First-principles data

[r²SCAN] TaNiRuPd [Pmmm]: electrons per atom (filled shells, Pd 4d) = 9.1, band centre from the Fermi level (filled shells, Pd 4d) = -4.05 eV
[r²SCAN] Au4InP10 (gold indium phosphide) [No. 160]: electrons per atom (filled shells, Au 5d) = 9.6, band centre from the Fermi level (filled shells, Au 5d) = -4.53 eV, electrons per atom (filled shells, In 5s) = 1.2, band centre from the Fermi level (filled shells, In 5s) = -5.79 eV, electrons per atom (filled shells, In 5p) = 2.0, band centre from the Fermi level (filled shells, In 5p) = -3.94 eV
[r²SCAN+U] Sr2ScWO6 (strontium scandium tungsten oxide) [No. 148]: electrons per atom (filled shells, Sc 3d) = 1.3, band centre from the valence band top (filled shells, Sc 3d) = -4.95 eV, electrons per atom (filled shells, W 5d) = 3.2, band centre from the valence band top (filled shells, W 5d) = -5.63 eV, electrons per atom (filled shells, O 2p) = 5.1, band centre from the valence band top (filled shells, O 2p) = -4.42 eV
[r²SCAN] MgGeP [No. 164]: electrons per atom (filled shells, Ge 4s) = 1.4, band centre from the Fermi level (filled shells, Ge 4s) = -9.26 eV, electrons per atom (filled shells, Ge 4p) = 2.5, electrons per atom (filled shells, P 3p) = 4.6, band centre from the Fermi level (filled shells, P 3p) = -2.71 eV
[r²SCAN] La2CuAl6Si4 (lanthanum copper aluminum silicide) [No. 166]: electrons per atom (filled shells, Al 3p) = 2.0, band centre from the Fermi level (filled shells, Al 3p) = -4.31 eV, electrons per atom (filled shells, Si 3p) = 3.1, band centre from the Fermi level (filled shells, Si 3p) = -3.20 eV
[r²SCAN] Ca2Au3Al4Sn intermetallic [No. 115]: electrons per atom (filled shells, Au 5d) = 9.6, band centre from the Fermi level (filled shells, Au 5d) = -5.52 eV, electrons per atom (filled shells, Al 3p) = 2.5, band centre from the Fermi level (filled shells, Al 3p) = -3.21 eV, electrons per atom (filled shells, Sn 5s) = 1.3, band centre from the Fermi level (filled shells, Sn 5s) = -7.98 eV
[r²SCAN+rVV10] LiSrPuSe3 (lithium strontium plutonium selenide) [No. 11]: electrons per atom (filled shells, Pu 6d) = 2.1, electrons per atom (filled shells, Pu 5f) = 5.3, band centre from the valence band top (filled shells, Pu 5f) = -0.88 eV, electrons per atom (filled shells, Se 4p) = 4.9, band centre from the valence band top (filled shells, Se 4p) = -2.64 eV
[r²SCAN] Li5URh6 intermetallic [No. 65]: electrons per atom (filled shells, U 6d) = 3.3, band centre from the Fermi level (filled shells, U 6d) = -3.55 eV, electrons per atom (filled shells, U 5f) = 2.9, band centre from the Fermi level (filled shells, U 5f) = -2.21 eV, electrons per atom (filled shells, Rh 4d) = 8.4, band centre from the Fermi level (filled shells, Rh 4d) = -2.28 eV